* Mo₃RuCN (Imm2), -0.5% axial strain in the [100] direction: DFT-PBEsol elastic strain energy 0.538 meV atom⁻¹, longitudinal stress in uniaxial tension (+) or compression (−) -2.626 GPa